First-principles data

crystal & space group & method & CIELAB lightness L* & CIELAB a* & CIELAB yellow-blue coordinate b* & CIELAB chroma C* \\
\hline
hexagonal Mg$_3$AuAl$_3$Ge$_2$ & P-62m & DFT (r2SCAN) & 81 & 4 & -1 & 4 \\
tetragonal Ba$_4$ZnIn & P4/mmm & r2SCAN+rVV10 & 78 & 0.00 & 10 & 10 \\
BaScPt2Zn & I-4m2 & DFT (r2SCAN) & 71 & 12 & 3 & 12 \\
tetragonal CaScAl$_2$ & P4/mmm & DFT (r2SCAN) & 80 & -1 & -2 & 2 \\
ScPd3Zn2 & Cmmm & DFT (r2SCAN) & 79 & -1 & 5 & 5 \\
tetragonal LaNiPtGa$_2$ & P4/nmm & DFT (r2SCAN) & 78 & 3 & 5 & 6 \\
Y2MgMnC & P4/mmm & DFT (r2SCAN) & 71 & -2 & -1 & 2 \\
RhTi3Se6 & R-3 & DFT (r2SCAN) & 68 & 2 & -1 & 2 \\
rhombohedral Zn$_{17}$In$_2$ & R-3m & DFT (r2SCAN) & 95 & 0.00 & 0.00 & 1 \\
orthorhombic HfNiZn$_2$ & Cmcm & DFT (r2SCAN) & 75 & 4 & 6 & 7 \\
monoclinic Ag$_4$Al$_7$ & Cm & DFT (r2SCAN) & 90 & 1 & 0.00 & 1 \\
ScAg2Zn9 & R-3m & DFT (r2SCAN) & 81 & 2 & -5 & 5 \\